{"compound": "Mg-Sc-Ti compound MgScTi", "space_group": "P4/nmm", "method": "optB88-vdW", "unit cell volume (6 atoms) [Å³]": 124.4}
{"compound": "Ni3Cu3Si2 (nickel copper silicide)", "space_group": "R-3m", "method": "PET-OMat-S (machine-learned potential)", "volume of the conventional unit cell (hexagonal axes) [Å³]": 271.6, "number of atoms in the cell": 24}
{"compound": "Hf2NbVN4 (hafnium niobium vanadium nitride)", "space_group": "Cm", "method": "DFT-r2SCAN", "cell volume V [Å³]": 174.3, "number of formula units Z": 2}
{"compound": "Zn2InAl2GaO8", "space_group": "Cm", "method": "DFT-PBE", "cell volume V [Å³]": 310.7, "number of formula units Z": 2}